Calculated properties

Mg₈IrGe₂ [C2/m, #12] / r²SCAN / ΔH_f: -0.24 eV per atom